Computed values

zinc-blende ZnS in F-43m, Na on Zn's site next to a vacancy of S / HSE06 / pair binding energy (energy cost of separating the pair) for Na_Zn (q = -1) + V_S (q = +2) ⇌ (Na_Zn-V_S) (q = +1): 1.41 eV / pair binding energy (energy cost of separating the pair) for Na_Zn (q = -1) + V_S (q = 0) ⇌ (Na_Zn-V_S) (q = -1): 0.84 eV